| compound | symmetry | system | theory | result |
|---|---|---|---|---|
| orthorhombic Sc4C2S | Cmcm, #63 | - | r2SCAN, with independent particles | k (film, λ = 365 nm) 1.71; film refractive index at 365 nm 2.60 |
| AgMgF6 | P-31c | - | r2SCAN | total magnetic moment per atom 0.00 Bohr magnetons per atom |
| W3Mo4 | Fmm2 | at 4 GPa | r2SCAN | longest Mo–neighbour distance in the first coordination sphere 2.731 angstrom; volumetric change -1.317 % |
| tetragonal YZnSbO | P4/nmm, #129 | - | r2SCAN with spin–orbit coupling | spin splitting ΔEVB 0.00 meV; valence-band spin-splitting strength αv 0.00 eV Å; conduction band spin-splitting energy 0.00 meV; conduction-band spin-splitting coefficient α 0.00 eV Å |